With r2SCAN+rVV10 with HSE06 band edges, we obtain for a Co substitutional on Cd (CoCd) in hexagonal Cd1 S1 [P63mc] (Wyckoff position 2b at (1/3, 2/3, 0.17)) (remark: further charges may be stable) a zero-phonon line (ZPL) for electron capture at q = +1 of 1.94 eV, a relaxation energy for electron capture in charge state +1 of 0.19 eV, a mean energy of the phonons coupled to electron capture by a center of charge +1 of 36 meV, a lower-bound estimate of the Huang–Rhys parameter S for electron trapping in charge state +1 of 5.4, a classical barrier for nonradiative electron capture in the +1 charge state of 3.94 eV and an Eem (radiative e⁻ capture, initial charge +1) of 1.75 eV. With r2SCAN with spin–orbit coupling, we obtain for holes in the valence band of cubic Au3 Bi4 La3 [I-43d] (remark: The undoped crystal's own electrons and holes change the coefficient by 10 μV/K or more up to 10¹⁸ per cm³ at 300 K, up to 10²⁰ at 600 K and up to 10²⁰ at 900 K, and the second set's often at heavier doping and lower temperature too. Those values, of which some even have their sign reversed, hang on the gap, and on giving electrons and holes the same relaxation time. r2SCAN usually makes a gap too narrow. HSE06 gives these bands a gap of 0.49 eV) a thermopower S with 1e+18 carriers/cm³ at room temperature of 613 μV K⁻¹, a thermopower S with 1e+19 carriers/cm³ at room temperature of 431 μV K⁻¹, a thermopower S with 1e+20 carriers/cm³ at room temperature of 240 μV K⁻¹ and a thermopower S with 1e+21 carriers/cm³ at room temperature of 77 μV K⁻¹. Calculations on rhombohedral In1 Mo1 O5 Zn2 [R3m] with r2SCAN+U yield a mean atomic volume of 12.7 Å³ per atom. With r²SCAN, we obtain for monoclinic Ga1 La3 Ni1 [C2/m] an average Bader volume of La of 26.0 Å3, an average Bader volume of Ni of 24.5 Å3 and an average Bader volume of Ga of 28.6 Å3. Calculations on hexagonal Ba1 C1 Cu1 F2 O3 [P63/m] with r²SCAN yield a r.m.s. amplitude of thermal vibration of O along the c-axis at T = 298 K of 0.119 Å, an rms thermal displacement of O atoms normal to the c axis at 298 K of 0.087 Å, a r.m.s. amplitude of thermal vibration of F along the c-axis at T = 298 K of 0.093 Å and an rms thermal displacement of F atoms normal to the c axis at 298 K of 0.131 Å. Calculations on MgTlO6Br [P312] with r²SCAN yield a near-Fermi-level density of states (DOS, window half-width ≈ 0.4 eV) of 0.445 states/eV per atom. With r²SCAN, we obtain for LaAcCuO4 [I4mm] an electron effective mass of 1.60 m₀. Calculations on rhombohedral C5 Mo2 Si3 [R3m] (-1% axial strain in the [0001] direction) with r²SCAN yield a min. optical phonon freq. at Γ (imag. as negative) of 78.18 1/cm. Calculations on orthorhombic As5 Ba2 In5 [Pnma] with r2SCAN+rVV10 yield an E_hull of 0.0 meV per atom, a cohesive energy per atom of 3.49 eV/atom and a density ρ of 5.98 g cm⁻³. Calculations on Ni4AlGe3 [Cm] with r²SCAN yield a DOS at the Fermi level of 0.46 per eV per atom. With r2SCAN+U, we obtain for tetragonal O6 Ru1 Ti2 [P42/mnm] a computed band gap of 0.62 eV. With r²SCAN, we obtain for hexagonal Pb1 S6 Ta3 [P63/mcm] a DOS at the Fermi level of 0.26 per eV per atom. Calculations on tetragonal Hf2 Li1 Ti1 [P4/mmm] with HSE06 yield a min. optical phonon freq. at Γ (imag. as negative) of 86.09 1/cm. With LDA, we obtain for a sheet of AlSCl [P3m1] (1 layer) a cleavage energy Ecl of 0.17 J/m2. Calculations on Mn2Te3O8 [C2/c] with r2SCAN+U yield a mean onsite force constant of the manganese atoms of 139 N/m, a mean onsite force constant of the tellurium atoms of 439 N/m and a mean onsite force constant of the oxygen atoms of 200 N/m. With r²SCAN, we obtain for hexagonal Pd3 V1 [P63/mmc] a V 3d PDOS at EF (states/eV/V atom) of 1.58 and a Pd 4d PDOS at EF (states/eV/Pd atom) of 0.32. With r²SCAN, we obtain for NbV on amorphous SiO2 (remark: a learned potential made the glass) a WF_eff of 3.907 eV and an electrode work function (WF) after interface cleavage of 3.866 eV. With r2SCAN+rVV10, we obtain for monoclinic Cr1 S6 V2 [P2/c] a monolayer strain on release from the crystal of 0.0 %, a bulk interlayer spacing of 5.94 Å and a shortest interlayer contact of 3.55 Å. Calculations on monoclinic As2 Ge1 Mg2 P2 Pb1 [C2] with r²SCAN yield a density ρ of 4.399 g cm⁻³, a ⟨dNN⟩ of 2.454 Å, a lattice constant a of 8.380 Å, a b-axis lattice constant of 11.54 Å, a unit-cell parameter c of 5.903 Å and a conventional unit cell angle β of 134.4 degrees. With r2SCAN+rVV10, we obtain for monoclinic Br3 Ir1 [C2/m] (temperature: 300 K) a 100 × F_cubic/F_harmonic at classical thermal displacements of 16, a percentage share of four-phonon interactions in the scattering of heat-conducting phonons of 7 and a Wigner coherence term as a percentage of total κL of 1. Calculations on trigonal ordered ScMg0.5Zn1.5 [P-3m1] with r²SCAN yield a bulk modulus divided by modulus of rigidity of 1.81, a vl of 5.22 km/s, a transverse wave speed cT of 2.95 km/s, a Debye velocity of 3.28 km/s, a characteristic Debye temperature Θ of 373 K and a minimum lattice thermal conductivity κ_min of 0.90 W/(m·K). Calculations on a Ni substitutional on Cu (NiCu) in monoclinic Cu2 Ge1 Hg1 S3 Se1 [Cm] (at the allowed chemical potentials that minimize its formation energy) with r2SCAN with HSE06 band edges yield a formation energy (charge +1, Fermi level at VBM) of 0.03 eV, a formation energy (charge 0, Fermi level at VBM) of 0.70 eV and a formation energy (charge -1, Fermi level at VBM) of 2.02 eV. With GGA-PBEsol, we obtain for tetragonal Ag3 K4 Li1 Se4 [I-42m] a mean atomic volume of 24.9 Å³ per atom. Calculations on La3BiO7 [Cmcm] with r²SCAN yield a max. phonon frequency of 649 1/cm, an average phonon frequency of 277 1/cm, a first-moment Debye temperature of 532 K, a maximum phonon gap of 23 1/cm, a phonon zero-point energy EZP of 51.6 meV per atom and a specific isochoric heat capacity cv at T = 298 K of 0.312 J/g·K. Calculations on orthorhombic As3 Sc3 Sr1 [Cmcm] with r²SCAN (remark: the magnetic order is undecided) yield a maximum atomic magnetic moment μ_max of 0.28 μB, a μ_0M_s of 0.10 T, an absolute spin polarisation at the Fermi level of 26 % and a magnetic energy difference ΔE = E_other − EFM (lowest-energy other order) of 0.0 meV per magnetic atom. Calculations on monoclinic B1 F3 O1 Ra1 [P21/c] with r²SCAN yield a computed minimum direct band gap with spin-orbit coupling of 7.51 eV. Calculations on Pnma GeS(100) on Fm-3m BaF2(111) with r2SCAN+rVV10 yield an interfacial work of separation of 0.30 J/m2, a shortest nearest-neighbour distance across the interface of 2.65 Å and a dipole potential step across the interface of 0.41 eV. With r2SCAN+rVV10 with HSE06 band edges, we obtain for the As self-interstitial (As_i) in tetragonal As1 In1 S4 [I-4] (remark: further charges may be stable) a (0/-1) acceptor level above the valence band of 1.68 eV and a (0/-1) acceptor level below the conduction band of 1.26 eV. Calculations on L12 TiAl3 (temperature: 600 K) with r²SCAN yield a 100 × F_cubic/F_harmonic at classical thermal displacements of 19, a percentage share of four-phonon interactions in the scattering of heat-conducting phonons of 24 and a Wigner coherence term as a percentage of total κL of 2. With r²SCAN, we obtain for monoclinic Al2 H12 N3 O12 P3 [C2/c] an electron DOS effective mass of 0.50 m₀, a CB effective density of states at room temperature of 8.9e+18 cm^-3, a CB1–CB2 separation of 1.87 eV, a hole eff. mass of 13 m₀, a m*_DOS,h of 14 m₀ and a VB effective density of states at room temperature of 1.3e+21 cm^-3. Calculations on CrPSe2S2 [C2/m] with r2SCAN+rVV10 yield a mean atomic volume of 21.9 Å³ per atom. With r²SCAN, we obtain for orthorhombic Co1 La2 Si3 [Fmmm] a 11 component of the elastic stiffness tensor in Voigt notation of 203 GPa, a 12 component of the elastic stiffness tensor in Voigt notation of 42.4 GPa, a 13 component of the elastic stiffness tensor in Voigt notation of 44.3 GPa, a 22 component of the elastic stiffness tensor in Voigt notation of 151 GPa, a 23 component of the elastic stiffness tensor in Voigt notation of 41.7 GPa and a 33 component of the elastic stiffness tensor in Voigt notation of 202 GPa.